DFT results

crystal	space group	case	method	remark	result
Cs2CdSn3Se8	P212121	Cd on Sn's site, site 4a at 0.23 0.43 0.98, in the growth that favours it most	r2SCAN+rVV10 with HSE06 band edges	further charges may be stable	defect formation energy at mid-gap 1.23 eV
Hg3(SO4)2(OH)2·H2O	C2/c	-	r2SCAN+rVV10	-	K/μ 2.89; longitudinal sound velocity vL 3.42 km s⁻¹; vt 1.67 km s⁻¹; average sound velocity 1.87 km s⁻¹; ΘD 250 K; theoretical minimum κL 0.75 W/(m K)
KHg2Br5	P21/m	-	r2SCAN+rVV10	-	potassium electric field gradient (Vzz) 0.71 ×10²¹ V/m²; EFG asymmetry parameter η at the K site 0.17; magnitude of CQ(K) 1.04 MHz; maximum potassium nuclear quadrupole resonance (NQR) frequency 0.520 MHz
YCoOs	Imma	-	r2SCAN meta-GGA	-	largest sphere-integrated spin magnetic moment 1.64 Bohr magnetons; mean spin-splitting energy over the uppermost 1 eV of the occupied bands 0.241 eV; mean spin splitting ⟨ΔEs⟩ of the empty bands (lowest 1 eV) 0.18 eV; maximum current spin polarization 72 %; E(best non-AM order) − E(best AM order) 26 meV per magnetic atom
Ba6CuN2	C2/m	-	r2SCAN+rVV10	-	copper electric field gradient (Vzz) -3.02 ×10²¹ V/m²; EFG asymmetry parameter η at the Cu site 0.58; magnitude of CQ(Cu) 16.0 MHz; maximum copper nuclear quadrupole resonance (NQR) frequency 8.46 MHz; nitrogen electric field gradient (Vzz) 1.11 ×10²¹ V/m²; EFG asymmetry parameter η at the N site 0.69
Sc2Hf3Fe2	C2/m	-	r2SCAN meta-GGA	-	scandium electric field gradient (Vzz) 1.91 ×10²¹ V/m²; EFG asymmetry parameter η at the Sc site 0.00; magnitude of CQ(Sc) 10.2 MHz; maximum scandium nuclear quadrupole resonance (NQR) frequency 2.18 MHz; iron electric field gradient (Vzz) -2.65 ×10²¹ V/m²; EFG asymmetry parameter η at the Fe site 0.42
K2ZnPbO4	P2/m	-	r2SCAN meta-GGA	without LO-TO splitting	highest phonon wavenumber at q = 0 (without LO–TO splitting) 514 cm^-1
ScCo3	P63/mmc	-	r2SCAN meta-GGA	-	E_above_hull 15 meV atom⁻¹; atomisation energy per atom 4.74 eV per atom; crystal density 6.93 g/cm³